[r²SCAN] Y₃Pd₁₂Al (space group P4/mmm): states at the Fermi level = 0.54 per eV per atom
[r²SCAN] Zr₃Ir₂Au₃ (space group P-62m): states at the Fermi level = 0.51 per eV per atom
[r²SCAN] Y₅BS₄ (space group I4/m): states at the Fermi level = 0.27 per eV per atom
[r²SCAN] Pt₆CuSn (space group Fm-3m): states at the Fermi level = 0.84 per eV per atom
[r²SCAN] Sr₈Pd₅Au (space group I-4): states at the Fermi level = 0.40 per eV per atom
[r²SCAN] SrPd₂P₂ (space group I4/mmm): states at the Fermi level = 0.36 per eV per atom
[r²SCAN] Mg₄RhPd₂Au (space group R-3m): states at the Fermi level = 0.42 per eV per atom
[r²SCAN] Ba₂Au₃In₅ (space group Ibam): states at the Fermi level = 0.50 per eV per atom
[r²SCAN] Nb3VS6 (space group P6322): states at the Fermi level = 0.036 per eV per atom
[r²SCAN] Pa₂N₂Po (space group I4/mmm): states at the Fermi level = 0.83 per eV per atom
[r²SCAN] La2PdO5 (space group I4/m): states at the Fermi level = 0.34 per eV per atom
[r²SCAN] Y2Pd3Ga9 (space group C2/c): states at the Fermi level = 0.42 per eV per atom
[r2SCAN+rVV10] CaNi (space group R-3m): states at the Fermi level = 0.67 per eV per atom
[r²SCAN] Cs₃Li₂F₆ (space group I4/mmm): states at the Fermi level = 0.40 per eV per atom
[r²SCAN] Sc₄Pd₃Pt₂ (space group C2/m): states at the Fermi level = 0.51 per eV per atom
[r²SCAN] Sc₂Zn₂Al (space group Immm): states at the Fermi level = 0.86 per eV per atom
[r²SCAN] Pt₂AlO₆ (space group Pnnm): states at the Fermi level = 0.41 per eV per atom
[r2SCAN+rVV10] Sr₂Bi₄Sb (space group Fmmm): states at the Fermi level = 0.52 per eV per atom
[r²SCAN] La₂PdAuZn₄ (space group Amm2): states at the Fermi level = 0.50 per eV per atom
[r²SCAN] Ca₂Zn₃Ga₂ (space group C2/m): states at the Fermi level = 0.42 per eV per atom
[r²SCAN] Ca₂Zn₄InGe₃ (space group P-4m2): states at the Fermi level = 0.20 per eV per atom
[r²SCAN] MnNi₃ (space group C2/m): states at the Fermi level = 0.76 per eV per atom
[r²SCAN] Mg3Ga2Al (space group Ibam): states at the Fermi level = 0.27 per eV per atom
[r²SCAN] SmNi₂As₂ (space group I4/mmm): states at the Fermi level = 0.35 per eV per atom